formula & space group & theory & remark & bulk over shear modulus & longitudinal sound speed [km/s] & transverse sound speed [km/s] & mean sound speed [km/s] & Debye temperature [K] & minimum lattice thermal conductivity [W/(m K)] \\
\hline
VCr2Ir3 & Cmmm & r²SCAN & metallic, and in good metals electrons carry most of the heat & 1.71 & 5.56 & 3.19 & 3.54 & 442 & 1.2 \\
LiNiO2 & C2/m & r2SCAN+U & - & 1.64 & 7.14 & 4.14 & 4.59 & 673 & 2.1 \\
CsCeP2S6 & P21/c & r2SCAN+rVV10 & - & 2.30 & 3.51 & 1.84 & 2.06 & 207 & 0.46 \\
Mg2Ir3Si & Cmmm, No. 65 & r²SCAN & metallic, and in good metals electrons carry most of the heat & 1.70 & 5.12 & 2.94 & 3.27 & 405 & 1.1 \\
K3SbS3 & P213 & r2SCAN+rVV10 & - & 1.80 & 3.54 & 2.00 & 2.23 & 215 & 0.44 \\
CaMg6Ga2 & P4/mmm, No. 123 & r²SCAN & metallic, and in good metals electrons carry most of the heat & 1.67 & 5.42 & 3.13 & 3.47 & 365 & 0.81 \\
Mg2BiN & R-3m, No. 166 & r²SCAN & metallic, and in good metals electrons carry most of the heat & 1.99 & 4.45 & 2.44 & 2.72 & 312 & 0.77 \\
CaWON2 & P1, No. 1 & r²SCAN & - & 1.78 & 6.07 & 3.44 & 3.82 & 495 & 1.4 \\